- Y3GaTe2 (space group C2/m): r²SCAN total magnetic moment 0.00 μB/formula unit
- Hf2TcPd (space group Fm-3m): r²SCAN total spin moment per formula unit 0.00 μB